Computed values

## Ag₃AsS₂Te₂ (No. 5)
HISS results
conventional cell volume: 426.2 Å³
number of formula units Z: 2

## zirconium titanium gold nitride (Zr₂Ti₄Au₃N₃) (No. 15)
r2SCAN results
conventional cell volume: 684.0 Å³
number of atoms in the cell: 48
volume per atom: 14.25 Å³

## Ba2SrZn (P4mm)
r2SCAN results
cell volume (4 atoms): 186.4 Å³
volume per atom: 46.59 Å³

## Ga₃AlN₃P (No. 156)
SevenNet-0 (machine-learned potential) results
volume of the unit cell (Z = 1): 108.9 Å³

## calcium magnesium tin oxide (CaMgSn₂O₆) (No. 31)
rigid-ion Morse (force field) results
unit-cell volume (Z = 2): 234.4 Å³

## LaScO3 (P3m1)
PBEsol results
unit cell volume: 67.86 Å³
number of atoms in the cell: 5
volume per atom: 13.57 Å³

## Cu2SiSeS3 (P1)
PBEsol results
unit-cell volume (7 atoms): 130.4 Å³

## PbCdSSe (No. 25)
PET-OMat-S (machine-learned potential) results
volume of the conventional unit cell (4 atoms): 111.0 Å³